Task: estimate the DFT (r2SCAN) result for monoclinic Li5RuO5 [C2/m].
Answer: volume of the conventional unit cell 202.4 Å³ and number of formula units Z 2

Q: What does DFT (r2SCAN) give for monoclinic NaHgCdF6 [Pc]?
A: The cell volume V is 243.4 Å³, the number of atoms in the cell is 18 and the volume per atom is 13.52 Å³.

Task: estimate the PET-MAD-S 1.6 (machine-learned potential) result for orthorhombic YAl3Sb4 [Pmm2].
Answer: conventional cell volume 242.2 Å³ and number of formula units Z 1

Q: What does DFT (r2SCAN) give for monoclinic La6Co3Ge [P21/m]?
A: The unit cell volume is 544.6 Å³ and the number of atoms in the cell is 20.